DFT results

Q: What does r2SCAN+rVV10 give for Ba2Ca2SbAsO (I4mm)?
A: The EFG tensor eigenvalue Vzz for O is 0.85 ×10²¹ V/m², the oxygen electric field gradient (EFG) asymmetry parameter is 0.00, the size of the O NMR quadrupolar coupling CQ is 0.523 MHz and the highest nuclear quadrupole resonance frequency of oxygen is 0.157 MHz.

Q: What does r²SCAN give for monoclinic VNi₂Rh₆ (No. 12)?
A: The EFG tensor eigenvalue Vzz for V is -0.96 ×10²¹ V/m², the vanadium electric field gradient (EFG) asymmetry parameter is 0.31, the size of the V NMR quadrupolar coupling CQ is 1.21 MHz, the highest nuclear quadrupole resonance frequency of vanadium is 0.256 MHz, the EFG tensor eigenvalue Vzz for Ni is 0.64 ×10²¹ V/m² and the nickel electric field gradient (EFG) asymmetry parameter is 0.57.

Q: What does r²SCAN give for orthorhombic SrLa₄Al₄TiO₁₅ (No. 51)?
A: The EFG tensor eigenvalue Vzz for Sr is 1.11 ×10²¹ V/m², the strontium electric field gradient (EFG) asymmetry parameter is 0.29, the size of the Sr NMR quadrupolar coupling CQ is 8.16 MHz, the highest nuclear quadrupole resonance frequency of strontium is 1.35 MHz, the EFG tensor eigenvalue Vzz for Ti is 1.50 ×10²¹ V/m² and the titanium electric field gradient (EFG) asymmetry parameter is 0.71.

Q: What does r²SCAN give for rhombohedral Y₂Ga₂Te (No. 166)?
A: The EFG tensor eigenvalue Vzz for Y is 1.20 ×10²¹ V/m², the yttrium electric field gradient (EFG) asymmetry parameter is 0.00, the EFG tensor eigenvalue Vzz for Ga is -1.01 ×10²¹ V/m², the gallium electric field gradient (EFG) asymmetry parameter is 0.00, the size of the Ga NMR quadrupolar coupling CQ is 4.17 MHz and the highest nuclear quadrupole resonance frequency of gallium is 2.09 MHz.

Task: estimate the r²SCAN result for Mn5Co2 (R-3m).
Answer: EFG tensor eigenvalue Vzz for Co 0.45 ×10²¹ V/m², cobalt electric field gradient (EFG) asymmetry parameter 0.03, size of the Co NMR quadrupolar coupling CQ 4.58 MHz and highest nuclear quadrupole resonance frequency of cobalt 0.980 MHz

Q: What does r2SCAN+rVV10 give for monoclinic C₁₂H₆CdF₂N₂O₄ (No. 15)?
A: The EFG tensor eigenvalue Vzz for Cd is -5.44 ×10²¹ V/m², the cadmium electric field gradient (EFG) asymmetry parameter is 0.04, the EFG tensor eigenvalue Vzz for N is -7.23 ×10²¹ V/m², the nitrogen electric field gradient (EFG) asymmetry parameter is 0.20, the size of the N NMR quadrupolar coupling CQ is 3.57 MHz and the highest nuclear quadrupole resonance frequency of nitrogen is 2.86 MHz.

Q: What does r2SCAN+U give for Sr2LaFe2O7 (I4/mmm)?
A: The EFG tensor eigenvalue Vzz for Sr is -3.70 ×10²¹ V/m², the strontium electric field gradient (EFG) asymmetry parameter is 0.00, the size of the Sr NMR quadrupolar coupling CQ is 27.3 MHz, the highest nuclear quadrupole resonance frequency of strontium is 4.54 MHz, the EFG tensor eigenvalue Vzz for La is 0.27 ×10²¹ V/m² and the lanthanum electric field gradient (EFG) asymmetry parameter is 0.00.

Q: What does r²SCAN give for rhombohedral Mg₂Rh₃In₂ (No. 166)?
A: The EFG tensor eigenvalue Vzz for Mg is -1.20 ×10²¹ V/m², the magnesium electric field gradient (EFG) asymmetry parameter is 0.00, the size of the Mg NMR quadrupolar coupling CQ is 5.79 MHz, the highest nuclear quadrupole resonance frequency of magnesium is 1.74 MHz, the EFG tensor eigenvalue Vzz for In is 11.8 ×10²¹ V/m² and the indium electric field gradient (EFG) asymmetry parameter is 0.00.

Q: What does r²SCAN give for tetragonal Hf₄N₅ (No. 87)?
A: The EFG tensor eigenvalue Vzz for Hf is -13.6 ×10²¹ V/m², the hafnium electric field gradient (EFG) asymmetry parameter is 0.93, the size of the Hf NMR quadrupolar coupling CQ is 1112 MHz and the highest nuclear quadrupole resonance frequency of hafnium is 216 MHz.

Q: What does r2SCAN+rVV10 give for C7H8N4S (P21)?
A: The EFG tensor eigenvalue Vzz for S is 18.8 ×10²¹ V/m², the sulfur electric field gradient (EFG) asymmetry parameter is 0.89, the size of the S NMR quadrupolar coupling CQ is 31.6 MHz and the highest nuclear quadrupole resonance frequency of sulfur is 17.8 MHz.

Q: What does r2SCAN+U give for NiTi2(PO4)3 (R-3c)?
A: The EFG tensor eigenvalue Vzz for Ni is 0.071 ×10²¹ V/m², the nickel electric field gradient (EFG) asymmetry parameter is 0.00, the size of the Ni NMR quadrupolar coupling CQ is 0.278 MHz, the highest nuclear quadrupole resonance frequency of nickel is 0.139 MHz, the EFG tensor eigenvalue Vzz for Ti is -4.32 ×10²¹ V/m² and the titanium electric field gradient (EFG) asymmetry parameter is 0.00.

Task: estimate the r²SCAN result for Cu5InSi (P4/mmm).
Answer: EFG tensor eigenvalue Vzz for In -5.64 ×10²¹ V/m², indium electric field gradient (EFG) asymmetry parameter 0.00, size of the In NMR quadrupolar coupling CQ 105 MHz, highest nuclear quadrupole resonance frequency of indium 17.6 MHz, EFG tensor eigenvalue Vzz for Si 3.21 ×10²¹ V/m² and silicon electric field gradient (EFG) asymmetry parameter 0.00

Task: estimate the r²SCAN result for monoclinic CaZnF₄ (No. 14).
Answer: EFG tensor eigenvalue Vzz for Ca 3.87 ×10²¹ V/m², calcium electric field gradient (EFG) asymmetry parameter 0.62, size of the Ca NMR quadrupolar coupling CQ 3.82 MHz, highest nuclear quadrupole resonance frequency of calcium 0.786 MHz, EFG tensor eigenvalue Vzz for Zn 5.56 ×10²¹ V/m² and zinc electric field gradient (EFG) asymmetry parameter 0.93

Q: What does r2SCAN+rVV10 give for orthorhombic Ba₂MnS₃ (No. 62)?
A: The EFG tensor eigenvalue Vzz for Mn is 1.44 ×10²¹ V/m², the manganese electric field gradient (EFG) asymmetry parameter is 0.84, the size of the Mn NMR quadrupolar coupling CQ is 11.5 MHz and the highest nuclear quadrupole resonance frequency of manganese is 3.12 MHz.

Task: estimate the r²SCAN result for tetragonal TaVPt₂ (No. 123).
Answer: EFG tensor eigenvalue Vzz for V 1.12 ×10²¹ V/m², vanadium electric field gradient (EFG) asymmetry parameter 0.00, size of the V NMR quadrupolar coupling CQ 1.41 MHz and highest nuclear quadrupole resonance frequency of vanadium 0.301 MHz

Q: What does r²SCAN give for Ag3Zn2Ga2 (C2/m)?
A: The EFG tensor eigenvalue Vzz for Zn is -2.57 ×10²¹ V/m², the zinc electric field gradient (EFG) asymmetry parameter is 0.57, the size of the Zn NMR quadrupolar coupling CQ is 7.57 MHz, the highest nuclear quadrupole resonance frequency of zinc is 2.15 MHz, the EFG tensor eigenvalue Vzz for Ga is -5.53 ×10²¹ V/m² and the gallium electric field gradient (EFG) asymmetry parameter is 0.64.

Q: What does r²SCAN give for orthorhombic La₃Pd₂Au₉ (No. 71)?
A: The EFG tensor eigenvalue Vzz for Pd is 4.91 ×10²¹ V/m², the palladium electric field gradient (EFG) asymmetry parameter is 0.89, the size of the Pd NMR quadrupolar coupling CQ is 78.4 MHz and the highest nuclear quadrupole resonance frequency of palladium is 21.1 MHz.

Q: What does r²SCAN give for hexagonal SrCuP (No. 194)?
A: The EFG tensor eigenvalue Vzz for Sr is -2.89 ×10²¹ V/m², the strontium electric field gradient (EFG) asymmetry parameter is 0.00, the size of the Sr NMR quadrupolar coupling CQ is 21.3 MHz, the highest nuclear quadrupole resonance frequency of strontium is 3.55 MHz, the EFG tensor eigenvalue Vzz for Cu is 12.5 ×10²¹ V/m² and the copper electric field gradient (EFG) asymmetry parameter is 0.00.

Q: What does r²SCAN give for tetragonal GdScGeH (No. 139)?
A: The EFG tensor eigenvalue Vzz for Sc is 3.57 ×10²¹ V/m², the scandium electric field gradient (EFG) asymmetry parameter is 0.35, the size of the Sc NMR quadrupolar coupling CQ is 19.0 MHz, the highest nuclear quadrupole resonance frequency of scandium is 4.01 MHz, the EFG tensor eigenvalue Vzz for Ge is 2.78 ×10²¹ V/m² and the germanium electric field gradient (EFG) asymmetry parameter is 0.00.

Task: estimate the r2SCAN+rVV10 result for C22H15NOS (P-1).
Answer: EFG tensor eigenvalue Vzz for O 17.1 ×10²¹ V/m², oxygen electric field gradient (EFG) asymmetry parameter 0.63, size of the O NMR quadrupolar coupling CQ 10.6 MHz, highest nuclear quadrupole resonance frequency of oxygen 2.98 MHz, EFG tensor eigenvalue Vzz for N -7.23 ×10²¹ V/m² and nitrogen electric field gradient (EFG) asymmetry parameter 0.34

Q: What does r2SCAN+rVV10 give for triclinic ordered K₂Sn₀.₅Si₀.₅Se₃ (No. 1)?
A: The EFG tensor eigenvalue Vzz for Sn is -11.9 ×10²¹ V/m², the tin electric field gradient (EFG) asymmetry parameter is 0.89, the EFG tensor eigenvalue Vzz for Si is -2.97 ×10²¹ V/m² and the silicon electric field gradient (EFG) asymmetry parameter is 0.90.

Task: estimate the r²SCAN result for monoclinic Y₂Ti₄Cu₃N₃ (No. 15).
Answer: EFG tensor eigenvalue Vzz for Y 3.56 ×10²¹ V/m² and yttrium electric field gradient (EFG) asymmetry parameter 0.25

Q: What does r²SCAN give for monoclinic NiSnAs (No. 14)?
A: The EFG tensor eigenvalue Vzz for As is 12.8 ×10²¹ V/m², the arsenic electric field gradient (EFG) asymmetry parameter is 0.56, the size of the As NMR quadrupolar coupling CQ is 96.3 MHz and the highest nuclear quadrupole resonance frequency of arsenic is 50.6 MHz.

Task: estimate the r²SCAN result for In2GaSn2 (C2/m).
Answer: EFG tensor eigenvalue Vzz for In 5.38 ×10²¹ V/m², indium electric field gradient (EFG) asymmetry parameter 0.60, size of the In NMR quadrupolar coupling CQ 100 MHz, highest nuclear quadrupole resonance frequency of indium 16.3 MHz, EFG tensor eigenvalue Vzz for Ga -2.88 ×10²¹ V/m² and gallium electric field gradient (EFG) asymmetry parameter 0.23